Computed values

crystal	space group	functional	vibrational contribution to the entropy at 50 K [J/(mol K)]	vibrational contribution to the entropy at 100 K [J/(mol K)]	vibrational contribution to the entropy at 200 K [J/(mol K)]	vibrational contribution to the entropy at 298 K [J/(mol K)]	vibrational contribution to the entropy at 600 K [J/(mol K)]	vibrational contribution to the entropy at 1000 K [J/(mol K)]
triclinic BaTi6O13	No. 2	r²SCAN	20	78	222	354	650	892
rhombohedral CrGeTe3	No. 148	r²SCAN+rVV10	29.5	77.0	147.5	194.0	279.0	342.0